crystal & space group & system & theory & remark & result \\
\hline
In2AsP & P-4m2 & (112) facet & r2SCAN+rVV10 & - & surface ionization energy 5.24 eV \\
RbAl(SO4)2 & P-3m1 & hole carriers & r2SCAN + SOC & - & Seebeck coefficient at 600 K (doping 1e+18 per cm³) 843 μV/K; Seebeck coefficient at 600 K (doping 1e+19 per cm³) 645 μV/K; Seebeck coefficient at 600 K (doping 1e+20 per cm³) 446 μV/K; Seebeck coefficient at 600 K (doping 1e+21 per cm³) 247 μV/K \\
quartz-type GeO2 & - & pair made of an interstitial H atom and Si replacing Ge (H_i–Si_Ge) & DFT (r2SCAN) & the host may rearrange around Si_Ge–H_i(-1) & metastable transition level above valence band (0/-1) 3.48 eV \\
V4Cr5Al & P4/mmm & - & DFT (r2SCAN) & - & site moments (Al) -0.06 μB \\
scheelite CaWO4 & - & -3% uniaxial strain along [001] & DFT (r2SCAN) & - & energy relative to the unstrained cell 4.853 meV/atom; uniaxial stress, positive in tension -3.769 GPa \\
Sr3Tl2Pb & Cmmm & - & DFT (r2SCAN) & - & plasma frequency 4.50 eV; rms Fermi velocity 7.03 ×10⁵ m/s; resistivity times mean free path 18.3 ×10⁻¹⁶ Ω m²; lowest plasma frequency 3.93 eV; highest plasma frequency 5.27 eV; resistivity times mean free path along best axis 15.2 ×10⁻¹⁶ Ω m² \\
Sc2ZrN & Immm & - & DFT (r2SCAN) & - & electrons per atom (filled shells, Sc 3d) 1.7; band centre from the Fermi level (filled shells, Sc 3d) -1.52 eV; electrons per atom (filled shells, Zr 4d) 2.9; band centre from the Fermi level (filled shells, Zr 4d) -1.62 eV; electrons per atom (filled shells, N 2p) 4.2; band centre from the Fermi level (filled shells, N 2p) -4.51 eV \\
Li2La2O2TeSe & P4mm & - & DFT (r2SCAN) & - & quadrupole coupling size (O) 0.190 MHz; highest NQR line (O) 0.051 MHz; field gradient Vzz (Te) 5.44 ×10²¹ V/m²; field gradient's asymmetry (Te) 0.00; field gradient Vzz (Se) -2.93 ×10²¹ V/m²; field gradient's asymmetry (Se) 0.00 \\
LaC8 & P6/mmm & - & MACE-MPA-0 (machine-learned potential) & without LO-TO splitting & top optical phonon 1174 cm-1 \\
BaSrMgSi2O7 & P2_1 & - & DFT (r2SCAN) & - & largest shear thickness coupling k2 0.4 %; largest clamped film e31f 0.18 C/m²; largest harvesting figure 0.49 GPa \\
Rb3MgBr5 & I4/mcm & - & r2SCAN+rVV10 shifted to the HSE06 gap & - & onset of direct absorption at 1 per μm 5.14 eV; calculated onset above band gap 0.23 eV; onset of direct absorption at 10 per μm 6.52 eV; direct absorption at 589 nm 0.00 per μm; efficiency of an ideal solar cell 0.5 μm thick by direct absorption 0.0 % \\
Cs2GeSe4 & C2/m & (001) facet, outermost layer Se, subsurface Cs, from the bulk band edges & r2SCAN+rVV10 & - & surface electron affinity 2.67 eV \\
Sc2S3 & R-3c & (10-10) surface, 3.7 Å film & HISS & doubtful: it includes the strain energy of another functional's geometry & surface energy 0.51 J/m2 \\
La6AlSn & P4/mmm & - & DFT (r2SCAN) & - & calculated band gap 0.00 eV \\
InSnBi2 & P4/mmm & - & r2SCAN+rVV10 & - & reflectance (450 nm) 81 %; reflectance (550 nm) 77 %; reflectance (633 nm) 80 %; reflectance (650 nm) 81 % \\
ZnSiP & Cm & - & r2SCAN+rVV10 & without LO-TO splitting & top optical phonon 491 cm-1 \\
ZnSiAsP & Cc & vacancy on the Si sublattice (VSi) & r2SCAN with HSE06 band edges & further charges may be stable & transition level above valence band (+2/+1) 0.25 eV; transition level below conduction band (+2/+1) 1.56 eV; transition level above valence band (+1/0) 0.45 eV; transition level below conduction band (+1/0) 1.36 eV; transition level above valence band (0/-3) 1.40 eV; transition level below conduction band (0/-3) 0.41 eV \\
Zr9S2 & I4_1/amd & at 300 K & DFT (r2SCAN) & - & cubic forces at classical thermal displacements percent of harmonic 15; four phonon percent of heat carrying phonons scattering 3; tunnelling percent of conductivity 9 \\
YbPdF6 & R-3 & - & hybrid DFT (HSE06) & - & calculated band gap 2.43 eV \\
PdAg5Au2 & Cm & - & DFT (r2SCAN) & - & states at the Fermi level 0.25 per eV per atom \\
Sr2NiZrO6 & Fm-3m & - & r2SCAN+U & - & electron density of states mass 4.1 m_e; effective density of conduction states at 300 K 2.1e+20 per cm³; distance to the next conduction band 0.00 eV; hole mass 1.9 m_e; hole density of states mass 5.5 m_e; effective density of valence states at 300 K 3.2e+20 per cm³ \\
In2ThBr6 & C2/c & - & r2SCAN+rVV10 & - & elastic constant (C11) 32.0 GPa; elastic constant (C12) 11.5 GPa; elastic constant (C13) 12.0 GPa; elastic constant (C22) 39.0 GPa; elastic constant (C23) 13.8 GPa; elastic constant (C33) 45.9 GPa \\
FeNi2Pd9 & P4/mmm & - & DFT (r2SCAN) & - & log moment slope with log volume 0.18; hydrostatic bulk modulus 186 GPa \\
CdIn2GeN4 & I-42m & - & DFT (r2SCAN) & - & strongest infrared line 520 cm-1; strongest infrared line's intensity 3411 km/mol; total infrared intensity 7978 km/mol; highest polar longitudinal frequency 713 cm-1 \\